First-principles data

According to r2SCAN, Al10Ru2Sr (space group #63) has an interband ε2 (0.5 eV) of 48, an interband ε2 (0.75 eV) of 35, an interband ε2 (1 eV) of 26, an interband ε2 (1.25 eV) of 23, an interband ε2 (1.5 eV) of 23 and an interband ε2 (2 eV) of 31.